Simulation summary

When Cu5Co (P4/mmm, #123) (+2.25% uniaxial strain along [001]) is calculated with TASK, the density of states within about 0.2 eV of the Fermi energy is 0.404 states/eV per atom, the spin polarisation of the electronic states near the Fermi level is -41.25 % and the largest on-site spin moment is 2.013 μ_B.